Computed values

[DFT-r2SCAN] Pt3AuZn4 (space group P4/mmm): atomic volume = 14.5 Å³/atom